Simulation summary

Ca(OH)₂(0001) [P-3m1] deposited on RuO₂(100) [P4₂/mnm] was studied in r²SCAN+rVV10 (remark: an idealized interface; this method failed its lab check), where its clamped-ion inverse interface capacitance equals -2.0 m²/F and its additional equivalent oxide thickness (EOT) with clamped ions equals -0.7 Å. Within r²SCAN+rVV10, LaAlO₃(110) [Pm-3m] (distorted by relaxation) deposited on Ir(110) [Fm-3m] (remark: an idealized interface; this method failed its lab check) is found to have a clamped-ion inverse interface capacitance of -0.1 m²/F and an additional equivalent oxide thickness (EOT) with clamped ions of 0.0 Å. BaF₂(111) [Fm-3m] deposited on ML MoSe₂ was studied in r²SCAN+rVV10 (remark: an idealized interface; this method failed its lab check), where its clamped-ion inverse interface capacitance equals 8.7 m²/F and its additional equivalent oxide thickness (EOT) with clamped ions equals 3.0 Å.